Computed values

tetragonal Ti₂CrIr₂PdAl₂ (space group P4̄m2)
functional: r²SCAN
CIELAB lightness L*: 75
redness (a*): -1
b*: 3
CIELAB chroma C*: 3

triclinic Gd₂GeO₄(CO₃) (space group P1̄)
functional: r²SCAN
TN: 1.6 K
mean-field critical temperature: 4.8 K
paramagnetic Curie temperature θp: -4.9 K

Li13Zn4N7 (space group R3m)
functional: HSE
calculated band gap Eg: 1.63 eV

C2H8Br2N4S2Se (space group P21/c)
functional: r²SCAN+rVV10
average Bader charge of C: 1.20 e
average Bader charge of H: 0.49 e
average Bader charge of N: -1.32 e
average Bader charge of Se: 0.36 e
average Bader charge of S: 0.01 e
average Bader charge of Br: -0.70 e

rhombohedral Sr₃Ag₇In₂ (space group R3̄m)
functional: r²SCAN
principal EFG component Vzz at the In site: -5.09 ×10²¹ V/m²
electric field gradient asymmetry η at the indium nucleus: 0.00
magnitude of the In quadrupole coupling constant: 95.0 MHz
highest In NQR frequency: 15.8 MHz

Ti2TaIr (space group Ama2)
functional: r²SCAN
net magnetic moment μ: 0.00 μ_B/atom

Li6GeBr8 (space group Fm-3m)
functional: r²SCAN
energy offset between the first and second valence bands: 1.24 eV

orthorhombic Nd₂TiO₅, (210) facet
functional: r²SCAN
γ_surf: 0.81 J m⁻²

C8H8Cl2CoN2S2 (space group C2/c)
functional: r²SCAN+rVV10
C 2p electron count per atom (filled states): 2.6
occupied C 2p band centre relative to the VBM: -5.53 eV
S 3p electron count per atom (filled states): 4.3
occupied S 3p band centre relative to the VBM: -2.66 eV
Cl 3p electron count per atom (filled states): 5.6
occupied Cl 3p band centre relative to the VBM: -2.77 eV

triclinic CaFeP₂O₇ (space group P1̄), at 300 K
functional: r²SCAN+U
frequency at 50% cumulative lattice thermal conductivity for 100 nm grains: 117 cm⁻¹
frequency at 90% cumulative lattice thermal conductivity for 100 nm grains: 369 cm⁻¹

cubic ZnS(110) with a Ni₃C(101̄4) overlayer
functional: r²SCAN+rVV10
shortest interatomic distance across the interface: 2.12 angstrom
interface dipole potential step ΔV: -0.667 eV

tetragonal HfTa₄Si₃ (space group I4/mcm), (101) facet, 9.0 Å film
functional: HISS
calculated band gap Eg: 0.00 eV

Pd3PtAu (space group P21/c)
functional: r²SCAN
shortest Pt–Pt distance: 2.72 angstrom
shortest Pd–Pd distance: 2.73 angstrom
minimum Pd–Pt interatomic distance: 2.74 angstrom
minimum Pd–Au interatomic distance: 2.78 angstrom

La2Ag12Al5 (space group R-3m)
functional: r²SCAN
PDOS(EF) of lanthanum 5d orbitals per eV per atom of La: 1.44
PDOS(EF) of lanthanum 4f orbitals per eV per atom of La: 0.080
PDOS(EF) of silver 4d orbitals per eV per atom of Ag: 0.057
PDOS(EF) of aluminum 3p orbitals per eV per atom of Al: 0.34

tetragonal Fe₆ZnGe (space group P4/mmm), +1.6% biaxial strain in the (001) plane, other dimensions held
functional: r²SCAN
lowest zone-center optical phonon frequency (negative if imaginary): 147.9 cm⁻¹

cubic La₂Pd₂₁Si₆ (space group Fm3̄m)
functional: r²SCAN
interband imaginary permittivity ε″ at 3 eV: 12
interband imaginary permittivity ε″ at 5 eV: 6.0

trigonal Cs₂NiPuO₆ (space group P3̄m1)
functional: r²SCAN+U
Cs 5p electron count per atom (filled states): 5.9
occupied Cs 5p band centre relative to the VBM: -6.77 eV
Ni 3d electron count per atom (filled states): 8.2
occupied Ni 3d band centre relative to the VBM: -2.88 eV
Pu 6d electron count per atom (filled states): 1.6
occupied Pu 6d band centre relative to the VBM: -4.04 eV

cubic CaYCo₄ (space group F4̄3m), (111) facet
functional: r²SCAN
γ_surf: 1.10 J m⁻²

monoclinic C₃H₅N₅ (space group P2₁/c)
functional: r²SCAN+rVV10
elastic stiffness constant C46: 0.3 GPa

tetragonal ZrO₂(100)/Sc₄C₃(110) heterostructure, coincidence cell 2
functional: r²SCAN+rVV10 with HSE06 band edges
ΔEv (ZrO₂ relative to Sc₄C₃): -4.15 eV
ΔEc (ZrO₂ relative to Sc₄C₃): 0.576 eV

tetragonal CdBiO₂I (space group I4mm)
functional: HSE
enthalpy of formation: -1.00 eV/atom

orthorhombic Li₂SiO₃ (space group Cmc2₁)
functional: r²SCAN
K0: 82 GPa

NbV4Ni4P4 (space group I4/m)
functional: r²SCAN
principal EFG component Vzz at the Nb site: -0.64 ×10²¹ V/m²
electric field gradient asymmetry η at the niobium nucleus: 0.09
magnitude of the Nb quadrupole coupling constant: 4.95 MHz
highest Nb NQR frequency: 0.825 MHz
principal EFG component Vzz at the V site: -1.87 ×10²¹ V/m²
electric field gradient asymmetry η at the vanadium nucleus: 0.05

monoclinic ordered Si₀.₅Ge₀.₅ (space group P2₁)
functional: GGA-PBEsol
lowest zone-center optical phonon frequency (negative if imaginary): 62.84 cm⁻¹